Simulation summary

Compound & Space group & Functional & Average nearest-neighbor distance around Ti (CN = 6) [Å] & Average nearest-neighbor distance around Sn (CN = 6) [Å] \\
\hline
monoclinic Li4TiSnN4 & #12 & r2SCAN & 2.151 & 2.212 \\